Calculated properties

r2SCAN+rVV10 with HSE06 band edges predicts that silica(001) (P41212) contacted by tetragonal diplatinum silicide (101), fit 3 (remark: this method failed a lab check: a barrier's change between two metals on one substrate) has a ΦBn of 3.83 eV and a ΦBp of 3.73 eV.
r2SCAN+rVV10 gives C18H12N6 (space group P-1) an energy above the hull (EAH) of 233 meV/atom, an atomization energy per atom of 5.37 eV atom⁻¹ and a density ρ of 1.53 g/cm^3.
DFT (r2SCAN) predicts that AlCu4Ca2Ge3 (space group P-4m2) has a C11 of 155 GPa, a C12 of 27.9 GPa, a C13 of 71.0 GPa, a C33 of 140 GPa, a C44 of 48.9 GPa and a C66 of 41.3 GPa.
DFT (r2SCAN) predicts that SnHgBa (space group P63/mmc) has a bulk modulus K of 36 GPa.
r2SCAN+U and HSE06 gives Na5V3F14 (space group Cccm) (remark: has imaginary modes) a high-frequency dielectric constant ε∞ of 2.09, a RI of 1.44, a birefringence of 0.004, a reflectivity below the band gap of 0.033, a high-frequency polarizability α∞ of 17.4 Å³ per formula unit and a highest polar LO phonon frequency of 650 cm^-1.
DFT (r2SCAN) predicts that SmMg2Cu9 (space group P63/mmc) has a cell volume per atom of 14.4 Å³/atom.
r2SCAN+rVV10 with HSE06 band edges predicts that the germanium monosulfide/palladium disulfide vdW heterojunction (remark: this method failed a lab check: barrier for holes) has a valence band step from the top layer to the bottom layer of -0.651 eV.
r2SCAN+rVV10 predicts that Sn2MgSe4 (space group C2) has an average electron effective mass of 0.93 m_0.
r2SCAN+rVV10 predicts that AgRb4Cl7 (space group C2/m) has a shortest Ag–Cl distance of 2.36 Å, a shortest Cl–Cl distance of 2.57 Å and a shortest Rb–Cl distance of 3.12 Å.
hybrid DFT (HSE06) predicts that the Al_Si-H_i associate in low quartz (silica) has a net magnetic moment of the defect with charge +1 of 1 μ_B and a net magnetic moment of the defect with charge 0 of 0 μ_B.
r2SCAN+rVV10 gives LuSCl (space group Pmmn) an effective mass of electrons in the layer plane of 0.67 m_0, a m*_DOS (electrons) of 0.88 m_0, an effective density of states in the conduction band at 300 K of 2.1e+19 cm⁻³, a gap to the next-higher conduction band of 0.08 eV, an effective mass of a hole (m*h) of 0.85 m_0 and an in-plane hole effective mass of 0.57 m_0.
DFT (r2SCAN) gives Ta4Co5 (space group I4/mmm) a total ms (with SOC) of 4.27 μB per formula unit.
HSE06 + SOC predicts that n-type carriers in Bi6Sr4O19 (space group I23) has a thermopower at 300 K for a doping level of 1e+18 cm⁻³ of -368 uV/K, a thermopower at 300 K for a doping level of 1e+19 cm⁻³ of -181 uV/K and a thermopower at 300 K for a doping level of 1e+20 cm⁻³ of -54 uV/K.
DFT (r2SCAN) predicts that tetracobalt nitride (space group Pm-3m) (for T = 300 K) has a median mean free path of heat-carrying phonons of 10 nm, a v_median of heat-carrying phonons of 3.0 km s⁻¹ and a median phonon scattering time for heat-carrying modes of 4.1 ps.
DFT (r2SCAN) predicts that K3Tb(PO4)2 (space group P21/m) (at 300 K) has a lattice thermal conductivity of 1.3 W/mK, an isotopically pure lattice thermal conductivity of 1.3 W/mK, a polycrystalline lattice thermal conductivity (100 nm grain size) of 1.2 W/mK, a lattice thermal diffusivity of 0.61 mm²/s and an isochoric heat capacity per unit volume of 2.16 MJ/(m³ K).
DFT-PBEsol predicts that kesterite Cu2ZnGeS4 (space group I-4) (-3% biaxial strain in the (110) plane) has a lowest zone-center optical phonon frequency (negative if imaginary) of 71.01 cm^-1.